Calculated properties

compound  space group  method  r.m.s. band velocity at the Fermi level [×10⁶ m/s]  logarithmic average phonon frequency ω_log [meV]  λ-weighted rms phonon frequency √⟨ω²⟩ [meV]  electron-phonon coupling constant λ times mean square phonon energy [meV²]  phonon energy ħω where cumulative λ(ω) reaches λ/2 [meV]  high-energy cut-off of the phonon spectrum [meV]
Ta5Al3C  P63/mcm, #193  r2SCAN  0.41  16  25  230  14  90
Sc3Zr3IrTe2  P-62m, #189  PBEsol + SOC  0.29  11  16  120  14  28
B2 LuHg  -  PBEsol + SOC  0.60  7.2  8.5  34  6.7  15
SrRhGe3  I4mm, #107  r2SCAN  0.63  14  16  120  14  30
PdTeI  P42/mmc, #131  PBEsol + SOC  0.69  8.3  11  55  8.5  26
testibiopalladite (PdSbTe)  -  PBEsol + SOC  0.54  11  13  63  10  22